At the r2SCAN level, benitoite-type TlGe3TaO9 (temp. 300 K) shows a median group speed of heat-conducting phonon modes of 1.6 km s⁻¹.

According to r2SCAN, BaPt2Ga2(100) surface (P4/nmm) (6.7 Å thick film) has a work function of 3.44 eV.

According to r2SCAN+rVV10 with HSE06 band edges, Fm-3m Rh(110) on F-43m DyNiSb(110) (remark: this method failed a lab check: a barrier's change between two metals on one substrate; 4f levels left out) has an electron barrier height of 0.258 eV and a hole barrier height of 0.174 eV.

At the r2SCAN+U level, Er5V2O12 (P-1) shows a max. spin moment in a sphere (excl. 4f moments) of 0.40 μB.

According to r2SCAN, SrTiO3 (Imma) has an n-type DOS effective mass of 2.3 m₀, an effective DOS N_c (T = 300 K) of 8.6e+19 per cm³, an energy separation to the next conduction band of 0.00 eV, an effective mass (holes) of 1.9 m₀, a valence band DOS mass of 4.8 m₀ and a N_V (300 K) of 2.6e+20 per cm³.

According to r2SCAN, YBO3(100) surface (Cmcm) (O-terminated, with B beneath, from the bulk band edges) has a surface electron affinity of 0.60 eV.

According to SevenNet-l3i5 (machine-learned potential), CsMgZn3As3 (Pmm2) has a V/N of 25.0 Å³ per atom.

According to vdW-DF2, Sc4Ir3 (R-3m) (+1% uniaxial strain along [11-20]) has an electronic DOS in a window of about ±0.2 eV centered on the Fermi energy of 0.559 states/eV per atom.

At the r2SCAN level, CaCu4Au (P-6m2) shows a r2SCAN square-wire resistivity ρ (w = 8 nm, T = 300 K) of 12.7 μΩ-cm.

At the r2SCAN shifted to the HSE06 gap level, Cs2LiPO4 (Cmc21) shows a n_∞ of 1.64, an optical permittivity ε_opt of 2.68, a refractive index at 589 nm of 1.65, a static electronic birefringence of 0.007, a birefringence (λ = 589 nm) of 0.007 and an Abbe value of 64.

At the rVV10 level, rutile ZnF2 (P42/mnm) (remark: without LO-TO splitting) shows a highest Γ-point phonon frequency of 498 cm-1. In the lab, it shows a highest zone-centre phonon of 522 cm⁻¹ (rutile, B2g Raman).

At the r2SCAN level, TaGeSi (P4/nmm) shows a colour parameter L* of 72, a CIE a* of -1, a color parameter b* of -4 and a CIELAB chroma C* of 5.

According to r2SCAN, PbTiS2 (R-3m) has a N(E_F) with SOC of 0.58 per eV per atom.

At the r2SCAN level, Mn5Co (C2/m) shows a V/N of 13.7 Å³ per atom.

At the r2SCAN level, ScVCu4Al2 (P4/mmm) shows an E_f of -0.27 eV atom⁻¹.

According to PBEsol, GaTlBi2 (Ama2) has a ρ of 8.073 g/cc, an average nearest-neighbor distance ⟨d_NN⟩ of 2.791 Å, an a of 9.380 Å, a cell parameter along the b axis of 9.310 Å, a lattice constant c of 13.04 Å and an avg. NN distance at the Tl site (4 neighbors) of 2.940 Å.

At the r2SCAN level, MgAuSb (F-43m) shows a V/N of 22.6 Å³ per atom.

At the r2SCAN level, Ba3Ir4Zn4 (I-43m) shows an average net Bader charge per Ba atom of 1.22 e, an average net Bader charge per Ir atom of -0.97 e and an average net Bader charge per Zn atom of 0.06 e.

At the HSE06 level, Mg2GeO4 (Fd-3m) shows a calculated max. energy gap near E_F of 5.254 eV and a calculated E_gap (HOMO-LUMO) of 5.254 eV. In the lab, Mg2GeO4 (spinel, Fd-3m) shows an optical gap of 5.1 eV (film, spectroscopic ellipsometry).

According to HSE06 + SOC, the AlAs/In0.5625Al0.4375As heterojunction on AlAs0.9375Sb0.0625(001) has a conduction band lineup (In0.5625Al0.4375As measured from AlAs) of -0.134 eV, a valence band lineup (AlAs measured from In0.5625Al0.4375As) of -0.459 eV, a calculated energy gap of AlAs of 1.95 eV and a calculated energy gap of In0.5625Al0.4375As of 1.35 eV.

At the r2SCAN level, LiBa3SbO6 (R-3c) shows a calculated minimum direct band gap with spin-orbit coupling of 4.14 eV.

At the r2SCAN level, Tb3Tl5(111) surface (Cmcm) (Tl-terminated, with Tl and Tb beneath) shows a surface energy per unit area of 0.78 J m⁻².

At the r2SCAN+rVV10 level, LiTl2HgBr5 (Cmc21) shows a distance to the convex hull of 23 meV/atom, a cohesive energy of 2.59 eV atom⁻¹, a ρ of 6.30 g/cc and a formation energy with SOC of -0.941 eV atom⁻¹.

According to r2SCAN+rVV10, amorphous Al75Hf15Sr10 oxide (remark: a learned potential made the glass) has a minimum thermal conductivity at room temperature (Cahill-Pohl model) of 1.2 W/m·K, a high-temperature k_min from the Cahill model of 1.4 W/m·K, a longitudinal speed of sound of 6.22 km s⁻¹ and a transverse sound velocity of 3.40 km s⁻¹.

At the r2SCAN level, a neutral As vacancy in Ag3AsS4 (Pmn21) (As-rich) (remark: ends as S on As's site beside a vacancy of S) shows an E_f of 2.23 eV.

According to r2SCAN, Ag5Zn2Sn (Immm) has a width of the hyperbolic frequency range of 0.00 eV and a ⟨ε_2^inter⟩ (800–2500 nm) of 44.

According to r2SCAN+rVV10, C2H6ONCl (P21/m) has a splitting of the top two valence bands of 0.16 eV.

According to HSE03, Y4SnBiS2 (P2/m) has an electronic DOS in a window of about ±0.2 eV centered on the Fermi energy of 0.329 states/eV per atom.

At the r2SCAN level, Ta4CSe5 (C2/m) shows an elastic stiffness constant C44 of 52.3 GPa, an elastic stiffness constant C55 of 40.9 GPa, an elastic stiffness constant C66 of 47.5 GPa, an elastic stiffness constant C15 of 0.6 GPa, an elastic stiffness constant C25 of -10.0 GPa and an elastic stiffness constant C35 of -20.5 GPa.

According to rMS-RPBEl, NbW (Cmmm) has a calculated electronic band gap of 0.00 eV.

At the r2SCAN level, Mg2InVO6 (R3) shows a compression modulus of 154 GPa.

According to r2SCAN, SrYRu2Si2 (P4mm) has an Y 4d electron count per atom (filled states) of 2.0, an occupied Y 4d band center relative to the Fermi level of -2.49 eV, a Ru 4d electron count per atom (filled states) of 7.6, an occupied Ru 4d band center relative to the Fermi level of -2.64 eV, a Si 3p electron count per atom (filled states) of 3.0 and an occupied Si 3p band center relative to the Fermi level of -3.22 eV.